Computed values

Y$_3$Ge$_4$ (space group Cmcm) / r²SCAN, from the optical spectrum / plasma energy of the free electrons 3.08 eV
C$_7$H$_7$N$_5$ (space group P2$_1$/c) / r²SCAN / r2SCAN gap without the coupling 2.67 eV
Ba$_3$SeS$_2$ (space group C2/c) / r²SCAN+rVV10 / mean Bader charge (Ba) 1.45 e / mean Bader charge (Se) -1.43 e / mean Bader charge (S) -1.47 e
K2LiSbO4 (space group I-4) / HSE / theoretical least direct gap 4.66 eV / theoretical band gap with spin-orbit coupling 4.66 eV / theoretical least direct gap with spin-orbit coupling 4.66 eV
Fr$_2$CeAgCl$_6$ (space group Fm-3m) / r²SCAN+U / site moments (Ce) 0.99 μB
K$_3$TaSeTe$_3$ (space group R3m), +2.4% [1-100] uniaxial strain / HSE / theoretical smallest direct gap 2.043 eV / energy relative to the unstrained cell -0.250 meV/atom / uniaxial stress, positive in tension -0.042 GPa
Cu$_2$MgSiS$_4$ (space group I-42m), (105) facet, Cu termination above S and Mg, from the bulk band edges / r²SCAN / surface electron affinity 3.08 eV
Rb$_2$LiInAs$_2$ (space group Ibam) / r²SCAN+rVV10 shifted to the HSE06 gap / refractive index at 589 nm (along a) 3.13 / refractive index at 589 nm (along b) 3.16 / refractive index at 589 nm (along c) 3.31